DFT results

Crystal  Space group  Case  Method  Result
triclinic C10H8Cl3NOS  P-1  -  r²SCAN+rVV10  nearest-neighbour bond length d(C–H) 1.08 angstrom; nearest-neighbour bond length d(C–O) 1.22 angstrom; nearest-neighbour bond length d(C–N) 1.38 angstrom; C–C nearest-neighbor distance 1.39 angstrom; nearest-neighbour bond length d(C–Cl) 1.78 angstrom; nearest-neighbour bond length d(C–S) 1.80 angstrom
orthorhombic Cu3Se2Te2V  Cmm2  -  r2SCAN meta-GGA  non-SOC r2SCAN band gap 0.70 eV
hexagonal PtSiZn2  P63/mmc  on the lattice of PtZn2Al  r2SCAN meta-GGA  basal-plane ρ_e-ph at 300 K 16.45 micro-ohm cm; e-ph resistivity at 300 K (I ∥ c) 59.41 micro-ohm cm; total EPC strength λ 0.437; electron mean free path (EMFP) at 300 K 10.04 nm
cubic FeGeMnTi  F-43m  -  r2SCAN meta-GGA  plasma frequency 3.09 eV; √⟨v_F²⟩ 3.21 ×10⁵ m/s; ρ·λ 17.8 ×10⁻¹⁶ Ω m²; spin polarization of the current 28 %
orthorhombic NaPaPtS3  Cmcm  -  r2SCAN meta-GGA  distance to the convex hull 71 meV per atom; cohesive energy per atom 5.09 eV per atom; ρ_calc 7.00 g cm⁻³; SOC-corrected formation energy -1.414 eV per atom
orthorhombic Co3Cu2Ni3  Pmn21  2 + 2 superlattice  r2SCAN meta-GGA  theoretical band gap 0.0 eV
tetragonal AgGaS4Si  I-4  -  r2SCAN meta-GGA  principal EFG component V_zz at the Ag site 4.71 ×10²¹ V/m²; EFG asymmetry (Ag) 0.00; principal EFG component V_zz at the Ga site -0.089 ×10²¹ V/m²; EFG asymmetry (Ga) 0.00; magnitude of the Ga quadrupole coupling constant 0.367 MHz; highest nuclear quadrupole resonance frequency of gallium 0.184 MHz
orthorhombic Mg3MoN3  Cmcm  -  r2SCAN meta-GGA  enthalpy of formation -0.7 eV per atom
InP(110) covered by TlI(010)  -  -  r²SCAN+rVV10  work per unit area to separate the interface into two free surfaces 0.514 J/m^2; minimum interfacial distance 2.84 angstrom; interface dipole Δ -0.681 eV
monoclinic AlGa  C2/m  -  r2SCAN meta-GGA  C11 97.2 GPa; C12 66.4 GPa; C13 61.5 GPa; C22 89.9 GPa; C23 62.7 GPa; C33 93.5 GPa
monoclinic AlCd4InSi2Sr2  C2  -  PET-OMAD-S (machine-learned potential)  volume 23 Å3/atom
cubic BNi6Zn2  Fm-3m  -  r2SCAN meta-GGA  logarithmic derivative of the magnetic moment with respect to volume 2.07; bulk modulus B 197 GPa
monoclinic PSc3Te2  C2/c  -  r2SCAN meta-GGA  interband ε_2 averaged over 800–2500 nm 13
tetragonal AlPt7Si2  I4/mmm  -  r2SCAN meta-GGA  unscreened free-electron (Drude) plasma energy 4.14 eV; smallest principal value of unscreened ħω_p 3.98 eV; lowest volume plasmon energy E_p 19.72 eV; LSPR quality factor −ε′/ε″ (λ = 633 nm) 0.01; absorptance averaged over the solar spectrum in the opaque limit 39 %; daylight transmittance of a 10 nm film 17 %
cubic AuPd7  Fm-3m  -  GFN1-xTB (tight binding)  volume 16 Å3/atom
Zr4PdGa  P4/mcc  -  r2SCAN meta-GGA  mean net atomic charge of Zr from Bader analysis 0.78 e; mean net atomic charge of Pd from Bader analysis -1.58 e; mean net atomic charge of Ga from Bader analysis -1.55 e